DFT results

Q: What does PET-OMat-S (machine-learned potential) give for CaLi9Co2 (P6/mmm)?
A: The volume of the conventional unit cell is 212.1 Å³ and the number of formula units Z is 1.

Q: What does r2SCAN give for CoAl₅ (I4/mcm, No. 140)?
A: The volume of the conventional unit cell (Z = 4) is 367.0 Å³.

Task: estimate the r2SCAN result for Zr2Ge (I4/mcm).
Answer: volume of the conventional unit cell (12 atoms) 240.4 Å³

Task: estimate the HISS result for YScSe₂ (R3m, No. 160).
Answer: volume of the conventional unit cell (hexagonal axes) 263.8 Å³ and number of atoms in the cell 12

Task: estimate the MEAM (force field) result for delta-Ni₂Al₃.
Answer: volume of the conventional unit cell 69.90 Å³ and number of formula units Z 1

Task: estimate the PBEsol result for Hf₂ZrWNi₂Si₆ (Cm, No. 8).
Answer: volume of the conventional unit cell (24 atoms) 362.0 Å³ and volume per atom 15.08 Å³

Task: estimate the PBEsol result for Mn2ZnAl (P4/mmm).
Answer: volume of the conventional unit cell (4 atoms) 50.88 Å³

Q: What does PBEsol give for epsilon-bismuth oxide (Pccn, No. 56)?
A: The volume of the conventional unit cell is 349.5 Å³ and the number of formula units Z is 4.